Computed values

Q: What does r²SCAN+rVV10 give for CsRbCuAs (space group P21/m, #11)?
A: The Cu–As nearest-neighbor distance is 2.31 Å, the Rb–As nearest-neighbor distance is 3.51 Å and the Cs–Cu nearest-neighbor distance is 3.57 Å.

Q: What does r²SCAN+U give for ε-FeO(OH) (space group Pmn21) (at 600 K)?
A: The lattice thermal conductivity κ_L in the a direction is 7.8 W m⁻¹ K⁻¹, the lattice contribution to the b-axis thermal conductivity is 4.8 W m⁻¹ K⁻¹ and the lattice thermal conductivity along [001] is 5.9 W m⁻¹ K⁻¹.

Q: What does r²SCAN give for Nb2NiSi2 (space group C2/m)?
A: The unscreened Drude plasma energy is 2.17 eV, the smallest eigenvalue of the unscreened plasma frequency tensor is 2.08 eV, the lowest plasmon energy is 20.31 eV, the solar absorptance of an opaque sample is 45 %, the visible transmittance T_vis at a film thickness of 10 nm is 21 % and the hyperbolic spectral bandwidth Δ(ħω) is 0.00 eV.

Task: estimate the r²SCAN result for Nd3Os4Ge13 (space group Pm-3n, #223).
Answer: Nd 5d orbital occupancy per atom 2.2, E_F-referenced center of mass of the occupied Nd 5d partial DOS -3.10 eV, Os 5d orbital occupancy per atom 7.2, E_F-referenced center of mass of the occupied Os 5d partial DOS -2.74 eV, Ge 4s orbital occupancy per atom 1.5 and E_F-referenced center of mass of the occupied Ge 4s partial DOS -8.50 eV